DFT results

Compound & Space group & Case & Theory & Remark & Result \\
\hline
monoclinic PdSe$_{2}$O$_{5}$ & C2/c, #15 & holes & HSE06 with spin–orbit coupling & - & Seebeck coefficient at 900 K and a carrier concentration of 1e+18 cm⁻³ 780 μV/K; Seebeck coefficient at 900 K and a carrier concentration of 1e+19 cm⁻³ 581 μV/K; Seebeck coefficient at 900 K and a carrier concentration of 1e+20 cm⁻³ 382 μV/K; Seebeck coefficient at 900 K and a carrier concentration of 1e+21 cm⁻³ 178 μV/K \\
pilsenite (Bi$_{4}$Te$_{3}$) & R$\bar{3}$m, #166 & at 300 K & r2SCAN+rVV10 & - & median group speed of heat-carrying modes in the direction of best heat conduction 0.90 km/s; median relaxation time of heat-carrying phonons along the highest-κ direction 15 ps \\
orthorhombic BaLaZn$_{4}$ & Imm2, #44 & - & r²SCAN & - & absorption cross section per particle volume (C$_{abs}$/V) for a small sphere immersed in water, 400 to 700 nm 25 μm²/μm³; absorption cross section per particle volume (C$_{abs}$/V) for a small sphere immersed in water, 700 to 1350 nm 5.1 μm²/μm³ \\
trigonal CsKBiF$_{6}$ & P$\bar{3}$1c, #163 & - & r2SCAN shifted to the HSE06 gap & - & n$_{⊥c}$ (λ = 589 nm) 1.49; n (E ∥ c, λ = 589 nm) 1.48 \\
CaNiP2O7 & P-1 & - & r2SCAN+U & - & band gap pressure coefficient 30.4 meV/GPa; calculated bandgap volume deformation potential α$_{V}$ -2.72 eV; logarithmic volume derivative of the magnetic moment -0.01; bulk modulus under hydrostatic loading 89.4 GPa \\
monoclinic Sr$_{5}$La$_{6}$Nb$_{4}$O$_{24}$ & C2/c, #15 & - & r²SCAN & - & average Sr Bader charge 1.61 e; average La Bader charge 2.15 e; average Nb Bader charge 2.83 e; average O Bader charge -1.34 e \\
tetragonal Y$_{5}$Ir$_{4}$In & P4/mmm, #123 & - & r²SCAN & - & average Y Bader charge 1.65 e; average Ir Bader charge -1.79 e; average In Bader charge -1.09 e \\
amorphous Fe–Ni–P (46 at.% Fe, 30 at.% Ni and 24 at.% P) & - & - & r²SCAN & a learned potential made the glass & density 7.33 g/cm^3 \\
BaScSi & P4/nmm & (100) surface, 4.8 Å film & MGGAC & - & vacuum work function 2.76 eV \\
monoclinic Sr$_{2}$RhTeO$_{6}$ & C2/m, #12 & - & r²SCAN & - & elastic modulus c$_{44}$ 86.9 GPa; elastic modulus c$_{55}$ 32.8 GPa; elastic modulus c$_{66}$ 26.3 GPa; elastic modulus c$_{15}$ 2.7 GPa; elastic modulus c$_{25}$ 8.4 GPa; elastic modulus c$_{35}$ 37.3 GPa \\
orthorhombic Sr$_{3}$Zn$_{3}$Ga$_{2}$ & Cmcm, #63 & - & r²SCAN & - & spectral width of the indefinite-permittivity range 0.00 eV; average interband contribution to Im(ε) in the 800–2500 nm range 31 \\
monoclinic Lu$_{2}$Sc$_{4}$Zn$_{5}$Si & C2/m, #12 & - & MACE-MPA-0 (machine-learned potential) & - & E$_{f}$ -0.42 eV per atom \\
hexagonal LaCu$_{2}$Ga & P6$_{3}$/mmc, #194 & - & r²SCAN & - & absorption cross section per particle volume (C$_{abs}$/V) for a small sphere immersed in water, 400 to 700 nm 24 μm²/μm³; absorption cross section per particle volume (C$_{abs}$/V) for a small sphere immersed in water, 700 to 1350 nm 5.4 μm²/μm³ \\
orthorhombic LaAuGe$_{3}$ & Cmcm, #63 & - & r²SCAN & - & absorption cross section per particle volume (C$_{abs}$/V) for a small sphere immersed in water, 400 to 700 nm 13 μm²/μm³; absorption cross section per particle volume (C$_{abs}$/V) for a small sphere immersed in water, 700 to 1350 nm 3.5 μm²/μm³ \\
orthorhombic InGa$_{5}$As$_{4}$Sb$_{2}$ & Pmm2, #25 & zinc incorporated on the gallium sublattice (Zn$_{\mathrm{Ga}}$) (site 3 of 5), 1 in 10 & r²SCAN & - & substitution energy 0.43 eV \\
monoclinic SrAl$_{2}$TeO$_{6}$ & C2/c, #15 & - & r²SCAN & - & optical dielectric constant 3.24; ionic dielectric constant 5.07; optical refractive index 1.80; birefringence δ 0.100; reflectance in the transparent region below the gap 0.082; α$_{el}$ 14.2 Å³ per formula unit \\